Calculated properties

Crystal, Space group, Method, Reflectance at 450 nm [%], Reflectance at 550 nm [%], Reflectance at 633 nm [%], Reflectance at 650 nm [%]
Ir3Y2Si, P63/mmc, r2SCAN, 53, 48, 49, 50
Ca2Cu2Zn, C2/c, r2SCAN, 63, 74, 73, 73
ZrSc5P6, C2/m, r2SCAN, 40, 42, 40, 40
GaPt9Sc2, P4/mmm, r2SCAN, 63, 60, 56, 54
Al4AgPtSr2, Amm2, r2SCAN, 47, 44, 50, 53
Ga2ZnCo2, P4/mbm, r2SCAN, 44, 52, 52, 51
Ag8Cr, I4/mmm, r2SCAN, 74, 77, 83, 84
OsZrSi, Pnma, r2SCAN, 47, 48, 49, 49
PtPd2Ru, P4mm, r2SCAN, 74, 76, 78, 78
Pd5Zn2, C2/c, r2SCAN, 57, 61, 63, 63
Ga2NbTa3C2, P3m1, r2SCAN, 48, 46, 47, 48
Bi2ZnSr, I4/mmm, r2SCAN+rVV10, 55, 43, 36, 34